We ran r2SCAN+rVV10 with HSE06 band edges on a bcc W(100)/post-perovskite CaPtO3(011) stack (remark: this method failed a lab check: a barrier's change between two metals on one substrate) and found that its Schottky barrier height for electrons is 1.40 eV and its Schottky barrier height for holes is 1.71 eV.